Within PET-MAD-S 1.6 (machine-learned potential), Ag2CdSnS2Se2 (space group Ama2) is found to have a volume of the unit cell of 854.1 Å³, a number of formula units Z of 4 and a volume per atom of 26.69 Å³.

Within PBEsol, trigonal sodium aluminum telluride NaAlTe2 (space group No. 164) is found to have a volume of the unit cell of 106.4 Å³ and a number of formula units Z of 1.

monoclinic barium tin oxide BaSn2O3 (space group No. 15) was studied in r2SCAN+rVV10, where its volume of the unit cell (Z = 4) equals 490.3 Å³.

tetragonal gold aluminum telluride AuAlTe2 (space group No. 122) was studied in r²SCAN, where its volume of the unit cell equals 480.2 Å³ and its number of atoms in the cell equals 16.

tetragonal Hf4CN3 (space group No. 123) was studied in MACE-MPA-0 (machine-learned potential), where its volume of the unit cell equals 94.44 Å³, its number of formula units Z equals 1 and its volume per atom equals 11.81 Å³.

Within AM05, orthorhombic ZnGeN2 (space group No. 26) is found to have a volume of the unit cell (Z = 2) of 91.25 Å³ and a volume per atom of 11.41 Å³.

Within r²SCAN, monoclinic copper yttrium aluminum oxide Cu3YAl2O6 (space group No. 12) is found to have a volume of the unit cell (24 atoms) of 276.2 Å³ and a volume per atom of 11.51 Å³.

Within PBEsol, Sr2Pd3Ag4 (space group Fmmm) is found to have a volume of the unit cell (36 atoms) of 709.1 Å³.